PBEsol+DMFT run on tetragonal NbZrBa2O6 [P4/mmm], 1 + 1 superlattice finished: electronic heat capacity coefficient γ = 11.22 mJ/(mol K²)
r2SCAN+rVV10 run on monoclinic Bi3Au2Sr2 [C2/m] finished: energy above hull = 106 meV/atom, cohesive energy = 3.34 eV/atom, states at Fermi level = 0.27 per eV per atom, unenhanced Sommerfeld coefficient = 4.48 mJ/(mol K²), density = 9.90 g/cm³, formation energy with spin-orbit coupling = -0.593 eV/atom
DFT (r2SCAN) run on tetragonal Pd2NaGe2 [I4/mmm] finished: energy above hull = 4 meV/atom, cohesive energy = 3.83 eV/atom, states at Fermi level = 0.37 per eV per atom, unenhanced Sommerfeld coefficient = 4.35 mJ/(mol K²), density = 6.85 g/cm³
PBEsol+DMFT run on Hf2Mn3Fe [R-3m], +1.5% biaxial strain in the (10-10) plane finished: electronic heat capacity coefficient γ = 51.168 mJ/(mol K²)